Hf3Zr2N5 (R-3m) / PBE / volume of the conventional unit cell (hexagonal axes) 357.3 Å³ / number of formula units Z 3
HfTi3N4 (Pm-3m) / r2SCAN / volume of the conventional unit cell 80.88 Å³ / number of formula units Z 1 / volume per atom 10.11 Å³
AlV4Te8 (C2/m) / r2SCAN+rVV10 / volume of the conventional unit cell 658.8 Å³ / number of formula units Z 2 / volume per atom 25.34 Å³
LiLaS2 (R-3m) / MACE-MPA-0+D3(BJ) (machine-learned potential) / volume of the conventional unit cell (hexagonal axes) 263.2 Å³ / number of formula units Z 3
MgZn3Hg2Te6 (C2) / PBEsol / volume of the conventional unit cell 741.8 Å³ / number of atoms in the cell 24
YAu2Cd (Fm-3m) / MACE-MPA-0 (machine-learned potential) / volume of the conventional unit cell 344.2 Å³ / number of formula units Z 4
K2EuSiSe5 (P2_1/c) / HSE06 / volume of the conventional unit cell (Z = 4) 1060 Å³ / volume per atom 29.45 Å³
LiZrCoPb (P4222) / r2SCAN / volume of the conventional unit cell (Z = 4) 269.7 Å³ / volume per atom 16.85 Å³
SrAgAuGe (Cmcm) / r2SCAN / volume of the conventional unit cell (16 atoms) 373.0 Å³
TiYSc2O6 (R32) / SevenNet-l3i5+D3(BJ) (machine-learned potential) / volume of the conventional unit cell (hexagonal axes, 30 atoms) 363.7 Å³
KN3 (R-3m) / WC / volume of the conventional unit cell (hexagonal axes) 248.7 Å³ / number of atoms in the cell 12 / volume per atom 20.72 Å³
Pt4Cd (R-3m) / r2SCAN / volume of the conventional unit cell (hexagonal axes) 238.3 Å³ / number of atoms in the cell 15
In5Al2N3Sb4 (R3m) / PBEsol / volume of the conventional unit cell (hexagonal axes, 42 atoms) 1009 Å³
In2BiTe (R-3m) / rMS-RPBEl / volume of the conventional unit cell (hexagonal axes) 364.1 Å³ / number of atoms in the cell 12
Au3C (R-3m) / r2SCAN+rVV10 / volume of the conventional unit cell (hexagonal axes, 12 atoms) 228.4 Å³ / volume per atom 19.04 Å³
BiSbTe3 (Cm) / PBE+D3(BJ) / volume of the conventional unit cell (10 atoms) 325.6 Å³ / volume per atom 32.56 Å³